Computed values

According to r2SCAN+rVV10, a-Al–B–Mg–O (17.2 at.% Al, 15.5 at.% B, 9.2 at.% Mg and 58.2 at.% O) (remark: a learned potential made the glass) has an average Born effective charge of Al of 2.73 e, an average Born effective charge of B of 2.13 e, an average Born effective charge of Mg of 2.04 e and an average Born effective charge of O of -1.70 e.

At the r2SCAN+rVV10 level, a-Zr–Hf–O (26.7 at.% Zr, 6.7 at.% Hf and 66.7 at.% O) (remark: a learned potential made the glass) shows an average Born effective charge of Hf of 5.13 e, an average Born effective charge of O of -2.59 e and an average Born effective charge of Zr of 5.19 e.

At the r2SCAN+rVV10 level, amorphous Sb33Ge5Te62 (remark: a learned potential made the glass) shows an average Born effective charge of Ge of 2.46 e, an average Born effective charge of Sb of 3.49 e and an average Born effective charge of Te of -2.02 e.

At the r2SCAN+rVV10 level, a-SbSe (atomic ratio Sb:Se = 9:91) (remark: a learned potential made the glass) shows an average Born effective charge of Sb of 2.54 e and an average Born effective charge of Se of -0.25 e.

According to r2SCAN+rVV10, a-GeTeSe (atomic ratio Ge:Te:Se = 26:39:35) (remark: a learned potential made the glass) has an average Born effective charge of Ge of 2.39 e, an average Born effective charge of Se of -1.41 e and an average Born effective charge of Te of -0.30 e.

At the r2SCAN+rVV10 level, a-Zr–Bi–Ti–O (17.8 at.% Zr, 13.1 at.% Bi, 4.6 at.% Ti and 64.5 at.% O) (remark: a learned potential made the glass) shows an average Born effective charge of Bi of 4.20 e, an average Born effective charge of O of -2.63 e, an average Born effective charge of Ti of 4.59 e and an average Born effective charge of Zr of 5.25 e.

According to r2SCAN+rVV10, a-Zr–Hf–O (18 at.% Zr, 15.3 at.% Hf and 66.7 at.% O) (remark: a learned potential made the glass) has an average Born effective charge of Hf of 5.05 e, an average Born effective charge of O of -2.53 e and an average Born effective charge of Zr of 5.09 e.

At the r2SCAN+rVV10 level, amorphous Ge35Se36Te29 (remark: a learned potential made the glass) shows an average Born effective charge of Ge of 2.28 e, an average Born effective charge of Se of -1.57 e and an average Born effective charge of Te of -0.79 e.

At the r2SCAN+rVV10 level, amorphous Ge32As12Se28Te28 (remark: a learned potential made the glass) shows an average Born effective charge of As of 0.50 e, an average Born effective charge of Ge of 2.14 e, an average Born effective charge of Se of -1.67 e and an average Born effective charge of Te of -0.91 e.

According to r2SCAN+rVV10, a-In–Hf–O (36.2 at.% In, 3.1 at.% Hf and 60.6 at.% O) (remark: a learned potential made the glass) has an average Born effective charge of Hf of 4.90 e, an average Born effective charge of In of 3.28 e and an average Born effective charge of O of -2.22 e.

At the r2SCAN+rVV10 level, amorphous Ge50Pb36Al14 oxide (remark: a learned potential made the glass) shows an average Born effective charge of Al of 2.76 e, an average Born effective charge of Ge of 3.39 e, an average Born effective charge of O of -1.99 e and an average Born effective charge of Pb of 2.89 e.

At the r2SCAN+rVV10 level, a-GeAsSe (atomic ratio Ge:As:Se = 25:40:35) (remark: a learned potential made the glass) shows an average Born effective charge of As of 0.05 e, an average Born effective charge of Ge of 1.97 e and an average Born effective charge of Se of -1.58 e.

At the r2SCAN+rVV10 level, a-Si–Sr–O–N (32.5 at.% Si, 10.8 at.% Sr, 18.7 at.% O and 38 at.% N) (remark: a learned potential made the glass) shows an average Born effective charge of N of -2.33 e, an average Born effective charge of O of -2.00 e, an average Born effective charge of Si of 3.05 e and an average Born effective charge of Sr of 2.52 e.

At the r2SCAN+rVV10 level, a-Hf–Nb–Bi–O (22.3 at.% Hf, 8.1 at.% Nb, 1.9 at.% Bi and 67.7 at.% O) (remark: a learned potential made the glass) shows an average Born effective charge of Bi of 4.38 e, an average Born effective charge of Hf of 5.11 e, an average Born effective charge of Nb of 5.71 e and an average Born effective charge of O of -2.48 e.

At the r2SCAN+rVV10 level, a-Ta–Ti–Al–Nb–O (15.9 at.% Ta, 8.8 at.% Ti, 5 at.% Al, 1.6 at.% Nb and 68.8 at.% O) (remark: a learned potential made the glass) shows an average Born effective charge of Al of 3.32 e, an average Born effective charge of Nb of 5.73 e, an average Born effective charge of O of -2.43 e, an average Born effective charge of Ta of 6.22 e and an average Born effective charge of Ti of 4.95 e.

According to r2SCAN+rVV10, a-Si–Ca–B–O–N (26.9 at.% Si, 9.2 at.% Ca, 2.3 at.% B, 51.7 at.% O and 9.9 at.% N) (remark: a learned potential made the glass) has an average Born effective charge of B of 2.06 e, an average Born effective charge of Ca of 2.35 e, an average Born effective charge of N of -2.04 e, an average Born effective charge of O of -1.74 e and an average Born effective charge of Si of 3.11 e.